r2SCAN gives CuPaGeO (#129) a plasmonic FOM (−Re ε/Im ε) at 633 nm of 0.34, a solar energy absorption of an opaque layer of 45 %, a light transmittance τ_v of a 10 nm layer of 31 %, a hyperbolic bandwidth of 0.00 eV and an average interband ε₂ between 800 and 2500 nm of 35.
r²SCAN+rVV10 predicts that LaS (lanthanum monosulphide) (#194) has a plasmonic FOM (−Re ε/Im ε) at 633 nm of 0.39, a solar energy absorption of an opaque layer of 57 %, a light transmittance τ_v of a 10 nm layer of 64 %, a hyperbolic bandwidth of 0.00 eV and an average interband ε₂ between 800 and 2500 nm of 22.